Task: estimate the r2SCAN+U result for Ni₂MnPtO₈ [P2/m].
Answer: energy above hull 123 meV/atom, states at Fermi level 0.28 per eV per atom, unenhanced Sommerfeld coefficient 7.9 mJ/(mol K²), density 7.14 g/cm³ and formation energy with spin-orbit coupling -0.964 eV/atom